DFT results

compound	symmetry	method	avg. NN distance (Te) [Å]
Mg2SiTe2Se2	Fmm2	r²SCAN	2.506